[GGA-PBEsol] NiZrF₆ in #148: conventional cell volume (hexagonal axes, Z = 3) = 370.9 Å³
[GGA-PBEsol] Ta4CoAl3 in Cm: unit cell volume = 253.0 Å³, number of atoms in the cell = 16, volume per atom = 15.82 Å³
[GGA-PBEsol] Hf3SiO8 in Immm: unit cell volume = 268.1 Å³, number of formula units Z = 2
[MACE-MPA-0 (machine-learned potential)] K₃Tl₂InO₆ in #12: volume of the conventional unit cell (Z = 2) = 382.9 Å³
[rev-vdW-DF2] WSSe in #8: unit cell volume (Z = 6) = 348.3 Å³, volume per atom = 19.35 Å³
[rev-vdW-DF2] HfSTe in P-3m1: unit cell volume = 155.5 Å³, number of atoms in the cell = 6
[r2SCAN+rVV10] Ag2SrGeS4 in I-42m: unit cell volume (Z = 2) = 353.4 Å³, volume per atom = 22.09 Å³
[GGA-PBE] PbHgSeTe in #25: conventional cell volume (Z = 1) = 156.1 Å³, volume per atom = 39.03 Å³
[PW91] ZnCdTe₂ in #115: unit cell volume (4 atoms) = 131.0 Å³
[PBEsol+D3] 2H β-CuCNS: cell volume V = 131.9 Å³, number of formula units Z = 2
[r2SCAN+rVV10] CsAgTe in P213: unit cell volume (Z = 4) = 442.6 Å³, volume per atom = 36.88 Å³
[BEEF-vdW] ZrNb₃S₈ in #164: cell volume V (Z = 1) = 261.2 Å³, volume per atom = 21.77 Å³
[r2SCAN+SOC] Ag2CdSnTe4 in I-42m: volume of the conventional unit cell (16 atoms) = 544.1 Å³
[GGA-PBEsol] Fe₉Al₈In₄ in #1: unit cell volume (Z = 1) = 300.1 Å³
[WC] AuAl in #129: unit cell volume = 66.97 Å³, number of atoms in the cell = 4
[GGA-PBE] KNaPdH₄ in #119: cell volume V = 231.0 Å³, number of atoms in the cell = 14